DFT results

compound & symmetry & system & theory & remark & result \\
\hline
monoclinic NaY(PO4)F & C2/m & O-site Cl (ClO), Wyckoff 4i, at 0.24 0 0.99 in direct coordinates & HSE06 & - & trap level E_t − E_v (1+/1-) 4.89 eV; trap depth E_c − E_t (1+/1-) 2.63 eV \\
TaNb2VN4 & Pmm2 & - & HSE06 & - & density of states within about 0.2 eV of the Fermi energy 0.033 states/eV per atom \\
orthorhombic V2CrPd6 & Fmmm & - & r2SCAN & - & V_zz at the V nucleus -1.83 ×10²¹ V/m²; V-site field-gradient asymmetry parameter 0.17; unsigned quadrupole coupling constant (QCC) of V 2.29 MHz; highest nuclear quadrupole resonance frequency of vanadium 0.490 MHz; V_zz at the Cr nucleus 0.74 ×10²¹ V/m²; Cr-site field-gradient asymmetry parameter 0.08 \\
3R-niobium(IV) sulfide & R3m & - & r2SCAN, for the best-conducting or the mean polarisation & - & ħω at interband Im ε = 1 (best-conducting or mean polarization) 0.70 eV; energy of the first plasmon for the polarisation of highest conductivity or averaged over polarisations 1.04 eV \\
orthorhombic AgAsS & Pnma & - & r2SCAN & - & total magnetic moment per atom 0.00 μB per atom \\
monoclinic Pd3Se4 (001) & C2/m & - & RPBE & - & ΔE_CO* (RPBE) -0.01 eV; ΔE_COOH* (RPBE) 0.10 eV; CO adsorption energy minus COOH adsorption energy using the RPBE functional -0.12 eV \\
cubic UNi4Pt (100) & F-43m & - & r2SCAN & - & surface energy σ 2.33 J/m² \\
tetragonal LaScIr & P4/nmm & - & HSE06 & - & E_f -0.77 eV per atom \\
orthorhombic LiHfSnS4 & Imma & - & r2SCAN & - & Sn-site field-gradient asymmetry parameter 0.73 \\
LiTiF5 & C2/c & Mg on Li's site & r2SCAN with HSE06 band edges & further charges may be stable & 0–0 transition energy for hole capture starting from charge state 0 4.34 eV; reorganization energy for hole capture by the q = 0 defect 1.57 eV; mean phonon energy E_ph for capture of a hole by the 0 charge state 70 meV; lower limit of the Huang-Rhys parameter for hole capture at q = 0 22.5; classical barrier height E_b for nonradiative h⁺ capture at q = 0 1.22 eV; emission peak energy for radiative hole capture in charge state 0 2.77 eV \\
Ho6Mn23 & Fm-3m & - & r2SCAN & - & Ho site magnetic moment without 4f moments 0.13 Bohr magnetons \\
tetragonal Ca2Ni2O5 & P4/mmm & (110) in-plane biaxial strain of +3.6% & PBEsol & - & theoretical band gap E_g 0.00 eV \\
FrPbAs & R3m & - & r2SCAN shifted to the HSE06 gap + spin-orbit coupling & - & theoretical absorption threshold measured from the band-gap energy 0.08 eV; threshold energy for direct absorption of 10 per micrometer 1.37 eV; direct-transition absorption coefficient α(589 nm) 23 per μm; maximum theoretical PV efficiency for a 0.5-micrometer-thick absorber (direct absorption only) 11.3 % \\
NaPrO2 & I41/amd & N on O's site, in the growth that favours it most & r2SCAN with HSE06 band edges & further charges may be stable & defect formation energy ΔH_D,q (q = 0, E_F = E_V) 1.67 eV; defect formation energy ΔH_D,q (q = -1, E_F = E_V) 3.91 eV \\
BF3 & P21/c & - & r2SCAN+rVV10 & - & E_f -3.02 eV per atom \\
GeO2 & Pna21 & -1% uniaxial strain along [100] & SevenNet-0 (machine-learned potential) & - & elastic strain energy 0.218 meV/atom; uniaxial normal stress (compression negative) -0.421 GPa \\